DFT results

HfZr3N4 (R-3m) (element: N, hole: whole) was studied in r²SCAN, with a whole hole, where its energy of the first inflection in the nitrogen K-edge XANES in the full core-hole (FCH) approximation equals 397.6 eV, its photon energy of the first N K-edge NEXAFS peak (FCH) equals 400.3 eV, its σ_abs at the first N K-edge XAS peak (FCH) equals 1.508 Mb and its energy of the strongest N K-edge peak (full core hole) equals 400.3 eV.